First-principles data

half-Heusler ScPdSb
functional: r²SCAN
volume: 21.3 Å³ per atom

hexagonal barium disilicide (11-20) surface in P6/mmm, 8.1-Å-thick slab
functional: PBE
density of states within about 0.2 eV of the Fermi level: 0.295 states/eV per atom

orthorhombic LiNbB2H in Pmmn
functional: r²SCAN
formation energy: -0.44 eV per atom

orthorhombic AgErSe2 in P212121
functional: HSE06
remark: 4f levels left out
theoretical band gap: 2.01 eV